AgTeS2 (Pmn21, no. 31) by r²SCAN+rVV10 => G-modulus 14.8 GPa, Young modulus 38.7 GPa, Poisson's ratio 0.31, density 5.19 g/cm^3, hydrostatic bulk modulus 31.4 GPa, universal anisotropy index A^U 2.7
NbTaB4 (Immm, no. 71) by DFT (r2SCAN) => G-modulus 213 GPa, Young modulus 520 GPa, Poisson's ratio 0.22, density 9.57 g/cm^3, hydrostatic bulk modulus 306 GPa, universal anisotropy index A^U 0.24
InPt2Y (P63/mmc, no. 194) by DFT (r2SCAN) => G-modulus 41 GPa, Young modulus 111 GPa
Rh31OsGe16 (Pm, no. 6) by DFT (r2SCAN) => G-modulus 79 GPa, Young modulus 212 GPa
CaFeCoGe2 (I-4m2) by DFT (r2SCAN) => G-modulus 57.4 GPa, Young modulus 140 GPa, Poisson's ratio 0.22, density 5.94 g/cm^3, hydrostatic bulk modulus 84.0 GPa, universal anisotropy index A^U 0.09
Al6NiY2Si4 (R-3m, no. 166) by DFT (r2SCAN) => G-modulus 58.5 GPa, Young modulus 145 GPa, Poisson's ratio 0.24, density 3.46 g/cm^3, hydrostatic bulk modulus 90.7 GPa, universal anisotropy index A^U 0.17
Zr5Sc (P-62m, no. 189) by DFT (r2SCAN) => G-modulus 46.4 GPa, Young modulus 118 GPa, Poisson's ratio 0.28, density 5.89 g/cm^3, hydrostatic bulk modulus 88.1 GPa, universal anisotropy index A^U 0.07
AlFe2Ge (P4/mmm, no. 123) by DFT (r2SCAN) => G-modulus 56.1 GPa, Young modulus 144 GPa, Poisson's ratio 0.28, density 7.16 g/cm^3, hydrostatic bulk modulus 108 GPa, universal anisotropy index A^U 1.2
bismuth orthoborate (Pna21, no. 33) by DFT (r2SCAN) => G-modulus 27.6 GPa, Young modulus 66.0 GPa, Poisson's ratio 0.20, density 7.00 g/cm^3, hydrostatic bulk modulus 35.8 GPa, universal anisotropy index A^U 0.81
Ca2AuN (R3m) by DFT (r2SCAN) => G-modulus 32.1 GPa, Young modulus 81.8 GPa, Poisson's ratio 0.28, density 6.01 g/cm^3, hydrostatic bulk modulus 60.9 GPa, universal anisotropy index A^U 0.05
Sc8SiSe4S3 (R-3m, no. 166) by DFT (r2SCAN) => G-modulus 56.6 GPa, Young modulus 141 GPa, Poisson's ratio 0.24, density 4.28 g/cm^3, hydrostatic bulk modulus 91.3 GPa, universal anisotropy index A^U 0.72
ZnMgTe2 (P3m1, no. 156) by r²SCAN+rVV10 => G-modulus 16.9 GPa, Young modulus 44.9 GPa, Poisson's ratio 0.33, density 4.66 g/cm^3, hydrostatic bulk modulus 43.8 GPa, universal anisotropy index A^U 0.32
AuFeSc2C (P4/mmm, no. 123) by DFT (r2SCAN) => G-modulus 74.2 GPa, Young modulus 187 GPa, Poisson's ratio 0.26, density 7.58 g/cm^3, hydrostatic bulk modulus 129 GPa, universal anisotropy index A^U 0.58
Ra2InO3Cl (P4/nmm) by DFT (r2SCAN) => G-modulus 32.0 GPa, Young modulus 82.9 GPa, Poisson's ratio 0.29, density 7.52 g/cm^3, hydrostatic bulk modulus 65.0 GPa, universal anisotropy index A^U 0.70
RuZn9Mg17O27 (R3m, no. 160) by DFT (r2SCAN) => G-modulus 101 GPa, Young modulus 254 GPa
Ge3SiO8 (Cmmm, no. 65) by DFT (r2SCAN) => G-modulus 165 GPa, Young modulus 410 GPa
TbBa2SbO6 (Fm-3m, no. 225) by DFT (r2SCAN) => G-modulus 85.7 GPa, Young modulus 215 GPa, Poisson's ratio 0.25, density 7.15 g/cm^3, hydrostatic bulk modulus 145 GPa, universal anisotropy index A^U 0.17
In2CuAgSe4 (I-42m, no. 121) by r²SCAN+rVV10 => G-modulus 17.5 GPa, Young modulus 47.7 GPa, Poisson's ratio 0.37, density 5.77 g/cm^3, hydrostatic bulk modulus 59.9 GPa, universal anisotropy index A^U 1.1
Zn15Ag2La2 (R-3m, no. 166) by DFT (r2SCAN) => G-modulus 44.3 GPa, Young modulus 114 GPa, Poisson's ratio 0.28, density 7.74 g/cm^3, hydrostatic bulk modulus 87.6 GPa, universal anisotropy index A^U 0.07
LuTlS2 (R-3m, no. 166) by r²SCAN+rVV10 => G-modulus 33 GPa, Young modulus 82 GPa
Ti6AuGa (Pm-3) by DFT (r2SCAN) => G-modulus 74.4 GPa, Young modulus 188 GPa, Poisson's ratio 0.26, density 7.04 g/cm^3, hydrostatic bulk modulus 131 GPa, universal anisotropy index A^U 0.06
BiY2Se (R-3m, no. 166) by r²SCAN+rVV10 => G-modulus 43 GPa, Young modulus 107 GPa
Mo3NbSc17O36 (P1, no. 1) by DFT (r2SCAN) => G-modulus 69 GPa, Young modulus 184 GPa
Ni4GdB (P6/mmm, no. 191) by DFT (r2SCAN) => G-modulus 82.0 GPa, Young modulus 212 GPa, Poisson's ratio 0.29, density 9.09 g/cm^3, hydrostatic bulk modulus 171 GPa, universal anisotropy index A^U 0.05
Pt3Ba4O9 (P1, no. 1) by DFT (r2SCAN) => G-modulus 41.2 GPa, Young modulus 109 GPa, Poisson's ratio 0.32, density 8.33 g/cm^3, hydrostatic bulk modulus 99.7 GPa, universal anisotropy index A^U 0.27
NiLaAsO (P4/nmm, no. 129) by DFT (r2SCAN) => G-modulus 41 GPa
Fe15Mn2Sm2 (R-3m, no. 166) by DFT (r2SCAN) => G-modulus 48 GPa
YHSe (P-6m2, no. 187) by DFT (r2SCAN) => G-modulus 67.0 GPa, Young modulus 160 GPa, Poisson's ratio 0.19, density 5.61 g/cm^3, hydrostatic bulk modulus 87.3 GPa, universal anisotropy index A^U 0.03
Nd2Li2Ge3 (Cmcm, no. 63) by DFT (r2SCAN) => G-modulus 51.0 GPa, Young modulus 122 GPa, Poisson's ratio 0.19, density 6.00 g/cm^3, hydrostatic bulk modulus 66.3 GPa, universal anisotropy index A^U 0.27
Mn7Y4Ge6 (Im-3m, no. 229) by DFT (r2SCAN) => G-modulus 58.9 GPa, Young modulus 143 GPa, Poisson's ratio 0.21, density 6.29 g/cm^3, hydrostatic bulk modulus 81.9 GPa, universal anisotropy index A^U 0.09
PtPdRhRu (P4mm, no. 99) by DFT (r2SCAN) => G-modulus 125 GPa, Young modulus 323 GPa, Poisson's ratio 0.29, density 14.6 g/cm^3, hydrostatic bulk modulus 259 GPa, universal anisotropy index A^U 0.21
AlZnAu2Sr (I-4m2, no. 119) by DFT (r2SCAN) => G-modulus 18.7 GPa, Young modulus 51.9 GPa, Poisson's ratio 0.38, density 8.88 g/cm^3, hydrostatic bulk modulus 74.3 GPa, universal anisotropy index A^U 0.86